DFT results

crystal & symmetry & system & functional & remark & result \\
\hline
TaON & I41md & - & r2SCAN meta-GGA & - & conduction-band effective mass parallel to the ab plane 0.29 m0; me* along c 2.3 m0 \\
IrCs4S4 & C2/m & - & HSE06 hybrid DFT & not the ground state & mean atomic volume 37 A^3/atom \\
Pt4SrSi12 & Im-3 & - & r2SCAN meta-GGA & - & mean atomic volume 17 A^3/atom \\
PtFe2Nb & P4/mmm & - & r2SCAN meta-GGA & - & average Bader volume of Nb 12.8 Å³; average Bader volume of Fe 11.7 Å³; average Bader volume of Pt 19.2 Å³ \\
I-42m Cu2ZnGeS4(001) on I41/a SrWO4(001) & - & - & r2SCAN+rVV10 with HSE06 band edges & - & valence band lineup (film measured from the substrate) 3.42 eV; conduction band lineup (film measured from the substrate) -0.87 eV \\
4H-SiC & - & pair made of a vanadium-on-Si substitution and a vacant Si site & HSE06 hybrid DFT & V_Si–v_Si(0) can rearrange into a lower defect; V_Si–v_Si can rearrange into a lower defect; another spin is within 0.1 eV & total spin moment for q = 0 1 μB \\
WNb9O25 & C2 & - & r2SCAN+U & - & Pugh's ductility index (B/G) 2.40; speed of sound (longitudinal) 7.19 km/s; vt 3.72 km/s; average acoustic velocity 4.16 km/s; Debye temp. 517 K; minimal lattice thermal conductivity (k_min) 1.4 W/m·K \\
TlScSe2O8 & P-3m1 & - & r2SCAN meta-GGA & doubtful & hole effective mass mh* harmonically averaged over directions 3.498 m0 \\